HgGeN2 (space group Pna21) | DFT-HSE06 | net magnetic moment: 0.00 μB/formula unit
monoclinic Mn4KO8 (space group Cm) | DFT-r2SCAN | total moment μ_tot: 1.00 μB per formula unit
YNiIn (space group P-62m) | DFT-r2SCAN | total magnetic moment per formula unit: 0.00 μB
FeGe2 (space group C2/m) | DFT-r2SCAN | net moment: 0.00 μB/formula unit
cubic Np3PbCs4O12 (space group Im-3m) | DFT-r2SCAN | total magnetic moment: 0.00 μB per formula unit
tetragonal ZrSrN2 (space group P4/nmm) | r2SCAN+rVV10 | magnetic moment: 0.00 μB per formula unit
monoclinic SrSiO3 (space group Cm) | DFT-PBE | total moment μ_tot: 0.00 μB per formula unit
trigonal SnMn2Tl3Br9 (space group P-3m1) | r2SCAN+U+rVV10 | magnetic moment per formula unit: 0.00 μB
orthorhombic Ag2Co3Mo3 (space group Pmm2) | DFT-r2SCAN (remark: another spin order may be lower) | magnetic moment per formula unit: 5.33 μB
tetragonal PtNi2Fe (space group I-4m2) | DFT-r2SCAN | net magnetic moment: 5.0 μB/formula unit
rhombohedral TmNaS2 (space group R-3m) | DFT-r2SCAN (remark: other calculations of this phase find no net moment) | total magnetic moment per formula unit: 2.0 μB
EuBe2N2 (space group I4/mcm) | r2SCAN+rVV10 (remark: the magnetic order is undecided) | net moment: 7.0 μB/formula unit
orthorhombic Rh2GeS5 (space group Pnnm) | r2SCAN+rVV10 | magnetic moment per formula unit: 0.00 μB
monoclinic GeMnSe4 (space group C2/m) | optPBE-vdW (remark: another spin order may be lower) | total magnetic moment: 2.66 μB/formula unit
CaZnSe2 (space group Pmn21) | r2SCAN+rVV10 | net moment: 0.00 μB/formula unit
C16H20Cl2NiO10 (space group P-1) | r2SCAN+rVV10 | magnetic moment: 2.00 μB/formula unit